Computed values

Ti6ZnBi in P-6m2, #187 by DFT-r2SCAN → quadrupole coupling size (Bi) 48.3 MHz, highest NQR line (Bi) 8.06 MHz